DFT results

According to r²SCAN, In3Ga8Sn [#160] has a L* (CIELAB colour) of 97, a colour parameter a* of 0.00, a b* coordinate in CIELAB colour space of 0.00 and a metric chroma C*ab of 0.00.
At the r²SCAN+rVV10 level, KCeSiS4 [P21] (at 300 K) shows a κL along a in a single 100 nm grain of 0.76 W m-1 K-1, an intragrain lattice thermal conductivity along b for a grain size of 100 nm of 0.93 W m-1 K-1 and a c-axis lattice thermal conductivity of a single 100 nm grain of 0.51 W m-1 K-1.
At the r²SCAN+rVV10 and r²SCAN level, Ca2SnS4 [#62] shows a position of the strongest Raman peak of 350 cm⁻¹, a percentage share of the strongest Raman line in the spectrum's area of 47, an absolute Raman scattering efficiency of the strongest line of 940 ×10⁻⁹ per cm per sr, a Raman scattering efficiency integrated over the whole spectrum of 2000 ×10⁻⁹ per cm per sr and an average electronic permittivity εel of 4.40.
According to r²SCAN+rVV10, non-crystalline SiNH (atomic ratio Si:N:H = 50:34:16, density 2.310 g/cm³) (remark: a learned potential made the glass) has a cv (harmonic, 100 K) of 0.228 kJ/(kg K), a cv (harmonic, 150 K) of 0.394 kJ/(kg K), a cv (harmonic, 200 K) of 0.541 kJ/(kg K), a cv (harmonic, 250 K) of 0.664 kJ/(kg K), a cv (harmonic, 300 K) of 0.766 kJ/(kg K) and a cv (harmonic, 400 K) of 0.914 kJ/(kg K).
At the HSE level, W diffusing interstitially in ordered crystalline IGZO (net charge +4) (remark: In r2SCAN a form with the displaced host atom further from the guest, or the host further rearranged, lies up to 0.8 eV below the lowest compact form; this method missed its lab check) shows an activation energy for migration along [0 1 0] of 1.15 eV.
At the r²SCAN+SOC level, TaVPt6 [#123] shows an orbital magnetic moment of vanadium with spins along c of 0.044 Bohr magnetons and an orbital moment per V atom (M ∥ a) of 0.033 Bohr magnetons.
At the r²SCAN level, ErAu4 [#87] shows a ratio of absorption cross-section to particle volume for a small sphere suspended in water at wavelengths of 400 to 700 nm of 17 μm²/μm³ and a ratio of absorption cross-section to particle volume for a small sphere suspended in water at wavelengths of 700 to 1350 nm of 4.3 μm²/μm³.
According to r²SCAN+rVV10, the Mo-terminated MoC (0001)/Cd (0001) interface has an interfacial cleavage energy of 2.63 J m-2, a W_adh (upper limit 2 × metal surface energy) of 0.92 J m-2, an angle of contact of 0 deg and an interfacial distance of 2.46 angstrom.